SevenNet-0+D3(BJ) (machine-learned potential) predicts that tetragonal C₆H₈FNO₂ (space group P4₁, No. 76) has a cell volume (72 atoms) of 602.6 Å³.
vdW-DF3-opt1 predicts that trigonal Si₂GeSn (space group P3m1, No. 156) has a cell volume of 193.6 Å³ and a number of formula units Z of 2.
r²SCAN+rVV10 predicts that rhombohedral CeThO₄ (space group R3̄m, No. 166) has a cell volume (hexagonal axes, Z = 3) of 250.7 Å³ and a volume per atom of 13.93 Å³.
rVV10 predicts that NbCu3 (space group Pm-3m) has a cell volume (4 atoms) of 57.01 Å³ and a volume per atom of 14.25 Å³.